DFT results

MgFeGaO4 (P4122) / r2SCAN meta-GGA / mass density 4.91 g/cm³ / decomposition energy (negative if stable) 27 meV/atom / cohesive energy per atom 5.15 eV per atom